{"compound": "tetragonal NbYAsO", "space_group": "P4/nmm", "system": "(1 0 0) face, 5.9 Å thick layer", "method": "HISS", "remark": "doubtful: it includes the strain energy of another functional's geometry", "surface energy [J m⁻²]": 1.73}
{"compound": "tetragonal ZrHf4C5", "space_group": "I4/m", "system": "(1 0 0) face, 14.6 Å thick layer", "method": "HISS", "remark": "doubtful: it includes the strain energy of another functional's geometry", "surface energy [J m⁻²]": 2.65}
{"compound": "Sr2YSbO6", "space_group": "R-3", "system": "(11-20) surface, 5.9 Å film", "method": "HSE06", "surface energy [J m⁻²]": 1.13}
{"compound": "CdI2-type zirconium(IV) selenide", "system": "(0001) face", "method": "r²SCAN+D4", "surface energy [J m⁻²]": 0.12}
{"compound": "Cu2AuO4", "space_group": "C2/c", "system": "(010) surface", "method": "r²SCAN+U+rVV10", "surface energy [J m⁻²]": 1.34}
{"compound": "tetragonal Cu4Pt5Co", "space_group": "P4/mmm", "system": "(1 0 1) face, 10.8 Å thick layer", "method": "MACE-MPA-0 (machine-learned potential)", "remark": "doubtful: the cells may differ in a second way, such as a distortion that only some of them made, so their differences needn't come from the stated change", "surface energy [J m⁻²]": 1.83}
{"compound": "trigonal Ti5Pt2N4", "space_group": "P-3m1", "system": "(01-13) face", "method": "LDA", "surface energy [J m⁻²]": 1.76}
{"compound": "orthorhombic NiTaP", "space_group": "Pnma", "system": "(2 1 0) face, P termination above Ta", "method": "r2SCAN", "surface energy [J m⁻²]": 1.72}
{"compound": "orthorhombic In2Sc5O2", "space_group": "Imma", "system": "(0 1 0) face", "method": "r2SCAN", "surface energy [J m⁻²]": 1.02}
{"compound": "cubic elemental sulfur", "space_group": "Pa-3", "system": "(4 3 0) face", "method": "r²SCAN+D4", "surface energy [J m⁻²]": 0.15}
{"compound": "zinc-blende cadmium(II) telluride", "system": "(1 0 0) face, a half-occupied layer of Cd termination above Te", "method": "r²SCAN+rVV10", "surface energy [J m⁻²]": 0.44}
{"compound": "ZrPdAg", "space_group": "P63/mmc", "system": "(11-20) surface, 9.4 Å film", "method": "SOGGA", "remark": "doubtful: it includes the strain energy of another functional's geometry", "surface energy [J m⁻²]": 1.66}
{"compound": "monoclinic cobalt monosilicide", "space_group": "P21/c", "system": "(0 1 1) face, spin-unpolarized", "method": "r2SCAN", "surface energy [J m⁻²]": 2.07}
{"compound": "holmium ferrite perovskite", "system": "(1 0 0) face, 2 O termination above Ho", "method": "r²SCAN+U", "surface energy [J m⁻²]": 1.42}
{"compound": "tetragonal NiRhMg4", "space_group": "I422", "system": "(1 0 0) face, 9.3 Å thick layer", "method": "TM", "remark": "doubtful: it includes the strain energy of another functional's geometry", "surface energy [J m⁻²]": 1.64}
{"compound": "rhombohedral La2OSeF2", "space_group": "R-3m", "system": "(10-17) face", "method": "r2SCAN", "surface energy [J m⁻²]": 0.63}